Computed values

r²SCAN+rVV10 gives Sc5KPo8 in C2/m, #12 a formation energy relative to the convex hull of 2 meV/atom, a cohesive energy of 4.11 eV per atom, a crystal density of 6.87 g/cm^3 and a ΔEf with SOC of -1.031 eV per atom.